Calculated properties

Calculations on monoclinic Cu5Co2Ni5 intermetallic (#12) with PET-OMat-S (machine-learned potential) yield a unit cell volume (24 atoms) of 268.2 Å³.